Computed values

crystal	symmetry	case	functional	frequency below which heat is carried in 100 nm grains (50%) [cm-1]	frequency below which heat is carried in 100 nm grains (90%) [cm-1]
NaCe<sub>3</sub>GeS<sub>7</sub>	No. 173	at 600 K	r²SCAN	43	112
SrRh2(P2O7)2	P-1	at 300 K	r²SCAN	81	274
vanadium dioxide	No. 130	at 300 K	r2SCAN+U	94	337
LiGe2N3	Cmc21	at 300 K	r²SCAN	133	273
Li<sub>3</sub>Sc(BO<sub>3</sub>)<sub>2</sub>	No. 14	at 600 K	r²SCAN	90	240
gallium fluoride	No. 63	at 300 K	r²SCAN	81	350
Mg<sub>2</sub>SeS	No. 115	at 600 K	r²SCAN	74	151
K2Be(C2O4)2	Pnma	at 300 K	r²SCAN	48	97
spinel zinc thiochromite	No. 227	at 600 K	r²SCAN	81	190
Ca<sub>2</sub>Pt<sub>3</sub>O<sub>8</sub>	No. 12	at 600 K	r²SCAN	84	198
RuSbO4	P21/c	at 600 K	r²SCAN	119	273
Lu<sub>7</sub>YO<sub>12</sub>	No. 24	at 600 K	r²SCAN	59	127
trigonal Bi2CeLi3	P-3m1, #164	calculated at 600 K	r²SCAN	43	74
BaMnPtO<sub>6</sub>	No. 149	at 600 K	r²SCAN	68	260
lanthanum dioxymonocyanamide	No. 164	at 300 K	r²SCAN	83	159
ordered inverse spinel Mg<sub>2</sub>MnO<sub>4</sub>	-	at 600 K	r2SCAN+U	115	274